{"formula": "tetragonal MgPt", "sg": "P4/mmm", "xc": "r²SCAN", "net moment [μB/formula unit]": 0.00}
{"formula": "monoclinic In2MnNiO6", "sg": "P21/c", "xc": "r2SCAN+U", "net moment [μB per formula unit]": 5.0}